MoNi₂ (P6/mmm, no. 191)
functional: HSE06
lowest optical phonon at the zone centre (negative if imaginary): 75.72 cm⁻¹

B6PBi3Sb2 (P3m1)
functional: vdW-DF2
formation energy: 0.64 eV/atom

CaMgZn (Pnma, no. 62)
functional: r²SCAN
bulk modulus: 38 GPa

NaPuWO₄(SeO₄) (I4̄, no. 82)
functional: r²SCAN
site moments (Pu): 4.45 μB

potassium lithium sulphate (KLiSO₄) (P6₃, no. 173)
functional: r²SCAN
refractive indices for light polarised (across c): 1.478
refractive indices for light polarised (along c): 1.480
measured: refractive index 1.4703 (hexagonal, at 656.3 nm, in the basal plane), refractive index 1.4717 (at 589 nm, along c, 298 K)

Sc₂InSe (P6₃/mmc, no. 194)
functional: r²SCAN
lattice constant a: 3.693 Å
lattice constant c: 15.31 Å
density: 5.211 g/cm³
mean distance to the nearest neighbour: 2.777 Å

SrFeO₂Br (C2/m, no. 12)
functional: HSE06
sizes of the largest moments within atomic spheres (Fe): 3.87 μB
sizes of the largest moments within atomic spheres (O): 0.12 μB

La₄CoZn (P2₁/m, no. 11)
functional: r²SCAN
energy above hull: 67 meV/atom
cohesive energy: 3.74 eV/atom
density: 6.56 g/cm³

Hf₅Pt₃ (P4̄m2, no. 115)
functional: BLYP
remark: doubtful: it includes the strain energy of another functional's geometry
formation energy: -0.73 eV/atom

Rh₅Zn₆Ga (Immm, no. 71)
functional: r²SCAN
electrons per atom (filled shells, Ga 4p): 2.8
band centre from the Fermi level (filled shells, Ga 4p): -4.27 eV

BaScF₅ (Immm, no. 71)
functional: r²SCAN
electron density of states mass: 9.8 m_e
effective density of conduction states at 300 K: 7.7e+20 per cm³
distance to the next conduction band: 0.22 eV
hole mass: 11 m_e
hole density of states mass: 26 m_e
effective density of valence states at 300 K: 3.3e+21 per cm³

Ca2(PO4)Cl (Pbcm), at 600 K
functional: r²SCAN
median free path (heat carriers): 3.9 nm
median speed (heat carriers): 2.7 km/s
median lifetime (heat carriers): 1.4 ps